First-principles data

PET-MAD-S 1.6 (machine-learned potential) gives ordered Al₀.₅In₀.₂₅Ga₀.₂₅As₀.₂₅Sb₀.₇₅ (space group Amm2, no. 38) a lowest Γ-point phonon frequency excluding acoustic modes (imaginary reported as negative) of 30.72 cm⁻¹.
r2SCAN+D3(BJ)-ATM gives barium scandium silver oxide (Ba₂ScAgO₄) (space group P4/mmm, no. 123) a lowest Γ-point phonon frequency excluding acoustic modes (imaginary reported as negative) of 80.40 cm⁻¹, a one-third of the trace of the high-frequency dielectric tensor of 4.493, a n_avg (long-wavelength limit, mean over directions) of 2.120 and a signed birefringence (n_ε − n_ω) of 0.073.
DFT (PBEsol) gives ordered HgSe₀.₂Te₀.₈ (space group I-4m2, no. 119) a lowest Γ-point phonon frequency excluding acoustic modes (imaginary reported as negative) of 17.50 cm⁻¹.
DFT (PBEsol) gives Sn2Cd4SeTe5 (space group P3m1) a lowest Γ-point phonon frequency excluding acoustic modes (imaginary reported as negative) of 29.05 cm⁻¹.